DFT results

Within PBEsol+DMFT, Ru6ZnSi (P4/mmm) (on the lattice of Fe6ZnSi) is found to have a Sommerfeld coefficient of 25.992 mJ/(mol K²).

Within PBEsol+DMFT, Ir2Ni (P-3m1, #164) is found to have a Sommerfeld coefficient of 10.641 mJ/(mol K²).

Within PBEsol+DMFT, ZrTi2B2 (I4/mmm) is found to have a Sommerfeld coefficient of 10.635 mJ/(mol K²).

Within PBEsol+DMFT, Ti4W5 (P-3m1) is found to have a Sommerfeld coefficient of 29.187 mJ/(mol K²).